Compound; Symmetry; Functional; Energy relative to competing phases [meV atom⁻¹]
F3 Li1 V1; No. 31; r2SCAN+U; 29